- Zn2ScIn3O8 [R-3m]: r2SCAN volume of the conventional unit cell (hexagonal axes) 524.7 Å³, number of formula units Z 3
- InBAsSb [R3m]: LDA volume of the conventional unit cell (hexagonal axes, Z = 3) 244.9 Å³
- ScSeI [P4/nmm]: r²SCAN+rVV10 volume of the conventional unit cell 175.9 Å³, number of formula units Z 2
- LaRu3B2 [P6/mmm]: r2SCAN volume of the conventional unit cell 81.42 Å³, number of formula units Z 1, volume per atom 13.57 Å³
- SrY2F8 [C2/m]: PBEsol volume of the conventional unit cell 286.9 Å³, number of formula units Z 2, volume per atom 13.04 Å³
- Pb3GeSn2 [P3m1]: PET-OMat-S (machine-learned potential) volume of the conventional unit cell (Z = 1) 226.7 Å³
- NaLaSe2 [R-3m]: mBEEF volume of the conventional unit cell (hexagonal axes) 340.7 Å³, number of formula units Z 3
- Ru4CoAl3 [P4/mmm]: PBEsol (remark: not the ground state) volume of the conventional unit cell 102.6 Å³, number of formula units Z 1, volume per atom 12.83 Å³